Computed values

## AgAs$_2$CuK$_4$ in #12
r2SCAN+rVV10 results
mean vibrational wavenumber of the K sublattice: 108 cm^-1
mean vibrational wavenumber of the Cu sublattice: 127 cm^-1
mean vibrational wavenumber of the Ag sublattice: 91 cm^-1
mean vibrational wavenumber of the As sublattice: 134 cm^-1

## ordered BaSe$_{0.5}$S$_{0.5}$ in #59
r2SCAN+rVV10 results
minimum Ba–S interatomic distance: 3.19 Å
minimum Ba–Se interatomic distance: 3.25 Å

## MgZn2-type Mg$_2$Yb
DFT-r2SCAN results
color coordinate L*: 89
a*: 5
yellowness (b*): 7
C*$_{ab}$: 8

## N$_2$Zr$_3$ in #71
DFT-r2SCAN results
pressure coefficient of the highest-frequency mode: 3.9 cm-1/GPa
mode Grüneisen parameter of the highest-frequency phonon: 1.43
lowest mode Grüneisen parameter γ$_i$, excluding modes below 50 cm-1: 0.45
incompressibility: 191 GPa

## CoLa$_2$Ni$_2$ in #71
DFT-r2SCAN results
mean atomic volume: 19.7 Å3/atom

## Co$_3$Ni$_7$ in #38
DFT-r2SCAN results
average QTAIM charge of Co: 0.17 e
average QTAIM charge of Ni: -0.07 e

## AlN$_3$Zr$_4$ in #194, arsenic at an interstitial site
DFT-r2SCAN results
change in cell volume induced by one extra arsenic atom: 6.0 Å3
change in the cell's net magnetic moment due to a single arsenic interstitial: 0.00 μB

## Y3C4 in P4/mnc
DFT-r2SCAN results
incompressibility: 120 GPa

## La$_2$PSe in #59
r2SCAN+rVV10 results
R at λ = 450 nm: 28 %
R at λ = 550 nm: 23 %
R at λ = 633 nm: 15 %
R at λ = 650 nm: 13 %

## Au$_5$Ba$_{12}$Mg in #71
DFT-r2SCAN results
g(E$_F$): 0.82 per eV per atom

## Al$_5$Rh$_6$Zr in #65
DFT-r2SCAN results
real dielectric function ε$_1$(633 nm): 3.5
imaginary permittivity ε″ at 633 nm: 17

## GaO$_4$V in #63, under uniaxial strain of -1.5% in the [100] direction
DFT-r2SCAN results
theoretical bandgap: 3.56 eV

## Bi$_2$LaNbRh$_2$ in #31
DFT-r2SCAN results
electron band mass: 0.62 m_e

## CuK$_3$O$_3$ in #2
DFT-r2SCAN results
theoretical bandgap: 1.49 eV

## NpRbS$_3$ in #221
r2SCAN+rVV10 results
average QTAIM charge of Rb: 0.85 e
average QTAIM charge of Np: 2.02 e
average QTAIM charge of S: -0.95 e

## ordered InAs$_{0.25}$P$_{0.75}$ in #38, (124) surface
DFT-r2SCAN results
γ$_{surf}$: 0.68 J m⁻²

## InTi$_6$Zn in #200
DFT-r2SCAN results
mean atomic volume: 17.1 Å3/atom

## F$_5$Sr$_2$ in #72
DFT-r2SCAN results
2p orbital population per F atom (occupied states): 5.6
centre of gravity of the occupied F 2p states with respect to the Fermi energy: -1.62 eV

## BiInS$_2$ in #15, conduction-band electrons
HSE06 with spin–orbit coupling results
S (600 K, doping 1e+21 cm⁻³): 0 μV/K

## Cu$_2$LaS$_4$Y in #164, biaxially strained by +1.5% in the (11$\bar{2}$0) plane
DFT-r2SCAN results
lowest zone-center optical phonon frequency (negative if imaginary): 11.73 cm^-1
direction-averaged optical dielectric constant: 5.087
long-wavelength index of refraction (isotropic average): 2.255

## Pb2SnS3 in Immm
AM05 results
mean atomic volume: 25.7 Å3/atom

## hexagonal LiPd(10$\bar{1}$0) on a tetragonal PbTiO$_3$(100) substrate
r2SCAN+rVV10 results
remark: this method failed a lab check: work of separation
W$_{sep}$: 1.87 J m⁻²

## non-crystalline In$_2$O$_3$-Al$_2$O$_3$-SiO$_2$ (30.6 mol% Al$_2$O$_3$ and 14.8 mol% SiO$_2$, balance In$_2$O$_3$)
r2SCAN+rVV10 results
remark: a learned potential made the glass
ε$_∞$: 3.70
ε$_s$: 13.1

## F$_{17}$Sr$_4$Y$_3$ in #1
DFT-r2SCAN results
convex hull distance ΔE$_{hull}$: 0.0 meV per atom
cohesive energy of the solid: 5.82 eV per atom
mass density: 4.82 g/cc

## F$_6$SnZr in #13
r2SCAN and r2SCAN+rVV10 results
high-frequency relative permittivity: 3.09
phonon contribution to the static permittivity: 14.1
optical index n: 1.76
refractive index anisotropy (Δn): 0.082
R (below E$_g$): 0.075
electronic contribution to the polarizability: 10.5 Å³ per formula unit

## cubic Bi$_4$Si$_3$O$_{12}$(110) on a chalcopyrite CuBS$_2$(101) substrate
r2SCAN+rVV10 results
W$_{sep}$: 0.87 J m⁻²
minimum interfacial distance: 1.37 Å
potential step due to the interface dipole: -0.80 eV

## GaO$_6$Sm$_3$ in #36
DFT-r2SCAN results
elastic stiffness C44: 56.8 GPa
elastic stiffness C55: 48.7 GPa
elastic stiffness C66: 47.9 GPa

## Ba$_3$O$_7$Zr$_2$ in #139, nitrogen at the oxygen position, at (x, y, z) = (0, 0.5, 0.1), Wyckoff 8g
r2SCAN with HSE06 band edges results
charge-state transition level (3+/2+) referenced to the VBM: 1.22 eV
charge-state transition level (3+/2+) under the CBM: 3.47 eV
charge-state transition level (0/1−) referenced to the VBM: 1.95 eV
charge-state transition level (0/1−) under the CBM: 2.73 eV

## DyHoO2Te in P21/m
DFT-r2SCAN results
5s orbital population per Te atom (occupied states): 1.7
occupied Te 5s band center relative to the valence band maximum: -10.50 eV
5p orbital population per Te atom (occupied states): 4.7
occupied Te 5p band center relative to the valence band maximum: -1.92 eV

## Ag2GaAlO4 in P-3m1, interstitial H, in equilibrium with the phases into which the crystal would decompose
r2SCAN with HSE06 band edges results
remark: further charges may be stable
defect formation energy ΔH$_D$,q (q = +1, E$_F$ = E$_V$): 0.49 eV
defect formation energy ΔH$_D$,q (q = 0, E$_F$ = E$_V$): 2.85 eV
defect formation energy ΔH$_D$,q (q = -1, E$_F$ = E$_V$): 5.10 eV

## ScRuB2 in Pnma
DFT-r2SCAN results
ω$_p$: 1.98 eV
Fermi velocity v$_F$ (rms): 1.84 ×10⁵ m/s
ρ·λ: 25.2 ×10⁻¹⁶ Ω m²
minimum plasma frequency: 1.82 eV
maximum plasma frequency: 2.07 eV
ρλ product along the best axis: 23.7 ×10⁻¹⁶ Ω m²

## MoRh$_2$Ru$_4$W in #38, lattice parameters set to WMoRu$_4$Ag$_2$ values
DFT (LDA) results
average DOS within approximately ±0.2 eV of the Fermi level: 0.695 states/eV per atom